Calculated properties

## alpha-aluminium oxide, Ga_Al-V_O
HSE results
remark: shallow levels aren't counted
highest stable charge state: 2 e
lowest stable net charge: -2 e